First-principles data

HfS8Sn3 [R-3m] by PW91 → cell volume V (hexagonal axes, 36 atoms) 885.1 Å³, volume per atom 24.59 Å³
AsMn [Fm-3m] by r²SCAN → cell volume V 142.8 Å³, number of formula units Z 4